Calculated properties

Boltzmann equation in r2SCAN, with Ga's mass set to 27 predicts that Cu2Ga2SeS3 [C2] (temperature: 300, mass of: Ga, mass: 27.0) has a mean lattice thermal conductivity at 300 K by the Boltzmann equation in r2SCAN, with one element's mass changed of 7.03 W/(m K), a lattice thermal conductivity in its best direction at 300 K by the Boltzmann equation in r2SCAN, with one element's mass changed of 7.75 W/(m K), a lattice thermal conductivity in its worst direction at 300 K by the Boltzmann equation in r2SCAN, with one element's mass changed of 6.05 W/(m K), a ratio of the best direction's lattice thermal conductivity to the worst's at 300 K by the Boltzmann equation in r2SCAN, with one element's mass changed of 1.28, a mean lattice thermal conductivity with one isotope of each element at 300 K by the Boltzmann equation in r2SCAN, with one element's mass changed of 7.08 W/(m K) and a mean width of the phonons, as a share of their frequency, at 300 K by the Boltzmann equation in r2SCAN, with one element's mass changed of 2.42 %.
Boltzmann equation in r2SCAN, with La's mass set to 175 predicts that lanthanum stannate pyrochlore (temperature: 300, mass of: La, mass: 175.0) has a mean lattice thermal conductivity at 300 K by the Boltzmann equation in r2SCAN, with one element's mass changed of 6.94 W/(m K), a lattice thermal conductivity in its best direction at 300 K by the Boltzmann equation in r2SCAN, with one element's mass changed of 6.94 W/(m K), a lattice thermal conductivity in its worst direction at 300 K by the Boltzmann equation in r2SCAN, with one element's mass changed of 6.94 W/(m K), a ratio of the best direction's lattice thermal conductivity to the worst's at 300 K by the Boltzmann equation in r2SCAN, with one element's mass changed of 1.00, a mean lattice thermal conductivity with one isotope of each element at 300 K by the Boltzmann equation in r2SCAN, with one element's mass changed of 6.96 W/(m K) and a mean width of the phonons, as a share of their frequency, at 300 K by the Boltzmann equation in r2SCAN, with one element's mass changed of 2.00 %.
Boltzmann equation in r2SCAN+rVV10, with Be's mass set to 65.4 predicts that Zn3BeTe4 [I-42m] (temperature: 300, mass of: Be, mass: 65.4) has a mean lattice thermal conductivity at 300 K by the Boltzmann equation in r2SCAN, with one element's mass changed of 15.76 W/(m K), a lattice thermal conductivity in its best direction at 300 K by the Boltzmann equation in r2SCAN, with one element's mass changed of 16.05 W/(m K), a lattice thermal conductivity in its worst direction at 300 K by the Boltzmann equation in r2SCAN, with one element's mass changed of 15.19 W/(m K), a ratio of the best direction's lattice thermal conductivity to the worst's at 300 K by the Boltzmann equation in r2SCAN, with one element's mass changed of 1.06, a mean lattice thermal conductivity with one isotope of each element at 300 K by the Boltzmann equation in r2SCAN, with one element's mass changed of 16.34 W/(m K) and a mean width of the phonons, as a share of their frequency, at 300 K by the Boltzmann equation in r2SCAN, with one element's mass changed of 0.72 %.
Boltzmann equation in r2SCAN, with Zn's mass set to 112.4 predicts that Zn5OS4 [I-4m2, #119] (temperature: 300, mass of: Zn, mass: 112.4) has a mean lattice thermal conductivity at 300 K by the Boltzmann equation in r2SCAN, with one element's mass changed of 12.93 W/(m K), a lattice thermal conductivity in its best direction at 300 K by the Boltzmann equation in r2SCAN, with one element's mass changed of 13.84 W/(m K), a lattice thermal conductivity in its worst direction at 300 K by the Boltzmann equation in r2SCAN, with one element's mass changed of 11.12 W/(m K), a ratio of the best direction's lattice thermal conductivity to the worst's at 300 K by the Boltzmann equation in r2SCAN, with one element's mass changed of 1.24, a mean lattice thermal conductivity with one isotope of each element at 300 K by the Boltzmann equation in r2SCAN, with one element's mass changed of 13.62 W/(m K) and a mean width of the phonons, as a share of their frequency, at 300 K by the Boltzmann equation in r2SCAN, with one element's mass changed of 1.50 %.
Boltzmann equation in r2SCAN, with Ba's mass set to 87.6 predicts that BaPb3Dy2Ta2O12 [P2_1, #4] (temperature: 300, mass of: Ba, mass: 87.6) has a mean lattice thermal conductivity at 300 K by the Boltzmann equation in r2SCAN, with one element's mass changed of 1.06 W/(m K), a lattice thermal conductivity in its best direction at 300 K by the Boltzmann equation in r2SCAN, with one element's mass changed of 1.18 W/(m K), a lattice thermal conductivity in its worst direction at 300 K by the Boltzmann equation in r2SCAN, with one element's mass changed of 0.97 W/(m K), a ratio of the best direction's lattice thermal conductivity to the worst's at 300 K by the Boltzmann equation in r2SCAN, with one element's mass changed of 1.22, a mean lattice thermal conductivity with one isotope of each element at 300 K by the Boltzmann equation in r2SCAN, with one element's mass changed of 1.07 W/(m K) and a mean width of the phonons, as a share of their frequency, at 300 K by the Boltzmann equation in r2SCAN, with one element's mass changed of 5.18 %.
Boltzmann equation in r2SCAN, with Mg's mass set to 139 gives Mg3V2O8 [Cmce] (temperature: 300, mass of: Mg, mass: 139.0) a mean lattice thermal conductivity at 300 K by the Boltzmann equation in r2SCAN, with one element's mass changed of 5.91 W/(m K), a lattice thermal conductivity in its best direction at 300 K by the Boltzmann equation in r2SCAN, with one element's mass changed of 6.38 W/(m K), a lattice thermal conductivity in its worst direction at 300 K by the Boltzmann equation in r2SCAN, with one element's mass changed of 5.39 W/(m K), a ratio of the best direction's lattice thermal conductivity to the worst's at 300 K by the Boltzmann equation in r2SCAN, with one element's mass changed of 1.18, a mean lattice thermal conductivity with one isotope of each element at 300 K by the Boltzmann equation in r2SCAN, with one element's mass changed of 6.05 W/(m K) and a mean width of the phonons, as a share of their frequency, at 300 K by the Boltzmann equation in r2SCAN, with one element's mass changed of 2.20 %.
Boltzmann equation in r2SCAN, with Al's mass set to 69.7 predicts that Al2SnTe [I-42d, #122] (temperature: 300, mass of: Al, mass: 69.7) has a mean lattice thermal conductivity at 300 K by the Boltzmann equation in r2SCAN, with one element's mass changed of 11.93 W/(m K), a lattice thermal conductivity in its best direction at 300 K by the Boltzmann equation in r2SCAN, with one element's mass changed of 12.36 W/(m K), a lattice thermal conductivity in its worst direction at 300 K by the Boltzmann equation in r2SCAN, with one element's mass changed of 11.06 W/(m K), a ratio of the best direction's lattice thermal conductivity to the worst's at 300 K by the Boltzmann equation in r2SCAN, with one element's mass changed of 1.12, a mean lattice thermal conductivity with one isotope of each element at 300 K by the Boltzmann equation in r2SCAN, with one element's mass changed of 12.15 W/(m K) and a mean width of the phonons, as a share of their frequency, at 300 K by the Boltzmann equation in r2SCAN, with one element's mass changed of 0.79 %.